First-principles data

crystal  space group  system  method  remark  result
Ba2Co(AsO4)2  P-1  -  HSE06  -  computed VBM–CBM gap 4.7 eV
cubic Cs2LiFeBr6  Fm-3m  -  r²SCAN+U+rVV10  -  DOS effective mass m_d* of the conduction band 2.5 m₀; 300 K effective density of conduction-band states N_C 9.8e+19 cm^-3; energy separation to the next conduction band of the same spin 0.16 eV; effective hole mass 1.5 m₀; valence-band density-of-states effective mass 3.1 m₀; N_v at 300 K 1.4e+20 cm^-3
triclinic AgH3C5O3S  P-1  -  r2SCAN  -  elastic stiffness constant C45 0.0 GPa; elastic stiffness constant C46 0.6 GPa; elastic stiffness constant C56 0.2 GPa
rutile manganese dioxide  -  -  r²SCAN+U shifted to the HSE06 gap  -  computed E_onset − E_g 0.55 eV; direct-transition absorption onset at α = 10 × 10⁴ cm⁻¹ 2.47 eV; coefficient of direct absorption for 589 nm light 0.23 per μm; ideal solar cell efficiency for a 0.5 μm thick absorber with direct absorption only 13.8 %
Rb3Mg2Br2Cl5  I4/mmm  -  r²SCAN+rVV10  -  B_0 28 GPa
amorphous Al52Hf24Zr16Ti8 oxide  -  -  r²SCAN+rVV10  a learned potential made the glass; this method failed its lab check; its conductivities tend to be low  k_AF (T = 300 K) 0.969 W m⁻¹ K⁻¹; thermal diffusivity α at 300 K 0.393 mm²/s
rhombohedral Al8C3N4  R-3m  -  HSE06  -  mean density of states in a window of roughly ±0.4 eV centred on E_F 0.070 states/eV per atom
rhombohedral RbRhSe2  R3m  -  MS1  -  conduction-band effective mass 0.37 m₀
orthorhombic Y3Ga2Al7  Cmmm  -  r2SCAN  -  V_zz at the Ga nucleus -1.88 ×10²¹ V/m²; electric field gradient asymmetry η at the gallium nucleus 0.77; Ga quadrupolar coupling constant C_Q (absolute value) 7.77 MHz; frequency of the uppermost Ga NQR line 4.25 MHz
amorphous Zr0.7Zn0.3O1.7/4H-SiC heterojunction  -  -  r²SCAN with hybrid band edges  a learned potential made the glass  valence band discontinuity (hole barrier) 2.022 eV
CdS  R3m  (11-20) surface, ending in CdS over CdS  r²SCAN+rVV10  -  γ_surf 0.6 J/m2
orthorhombic HgGeS  Pmmn  -  r²SCAN with spin–orbit coupling  The undoped crystal's own electrons and holes change the coefficient by 10 μV/K or more up to 10²⁰ per cm³ at 300 K, up to 10²⁰ at 600 K and up to 10²⁰ at 900 K, and the second set's often at heavier doping and lower temperature too. Those values, of which some even have their sign reversed, hang on the overlap, and on giving electrons and holes the same relaxation time. r2SCAN can close a real gap. HSE06 gives these bands no gap  intrinsic electrical conductivity in the c direction divided by the relaxation time at 300 K 22 ×10¹⁸ per Ω m s; intrinsic electrical conductivity in the c direction divided by the relaxation time at 600 K 24 ×10¹⁸ per Ω m s; intrinsic electrical conductivity in the c direction divided by the relaxation time at 900 K 28 ×10¹⁸ per Ω m s
Mg6MnO8  Fm-3m  -  r²SCAN+U  -  net spin moment 0.0 μ_B/atom
orthorhombic RbFeCr2O8  Pnma  -  r²SCAN+U  -  minimum Cr–O interatomic distance 1.58 Å; minimum Fe–O interatomic distance 1.98 Å; minimum Rb–O interatomic distance 2.89 Å
rhombohedral Ba3LaIrO6  R-3c  at a temperature of 600 K  r2SCAN  -  phonon frequency below which 50% of the heat is carried 56 cm-1; phonon frequency below which 90% of the heat is carried 142 cm-1
β-AlGaO3/β-Al1.25Ga0.75O3 interface on a (−201) β-AlGaO3 substrate  -  -  a dielectric-dependent hybrid with spin–orbit coupling  -  barrier height for electrons going from β-AlGaO3 to β-Al1.25Ga0.75O3 0.213 eV; computed band gap E_g of β-AlGaO3 6.335 eV; computed band gap E_g of β-Al1.25Ga0.75O3 6.646 eV